| Compound | Symmetry | Functional | Result |
|---|---|---|---|
| SnAgCe | P6₃mc | r2SCAN | unit cell volume (6 atoms) 155.3 Å³ |
| SnHg₃ | Pm3̄m | r2SCAN+rVV10 | unit cell volume (4 atoms) 96.92 Å³; volume per atom 24.23 Å³ |
| ZrMnTlF₇ | Cmcm | r2SCAN+U+rVV10 | unit cell volume 598.0 Å³; number of formula units Z 4 |
| ZrRhAlO₅ | Pc | r2SCAN | unit cell volume (Z = 8) 645.8 Å³; volume per atom 10.09 Å³ |
| Al₃InS₆ | R3 | HSE06 | unit cell volume (hexagonal axes) 547.8 Å³; number of formula units Z 3 |
| Pb₆PtNiSrBa | Amm2 | LDA | unit cell volume 546.8 Å³; number of atoms in the cell 20 |
| Zn₂Au₂Ca₃Sb₄ | P3̄m1 | PBEsol | unit cell volume 273.5 Å³; number of atoms in the cell 11 |
| orthorhombic Ba₂SiO₄ | - | rVV10 | unit cell volume (28 atoms) 455.8 Å³ |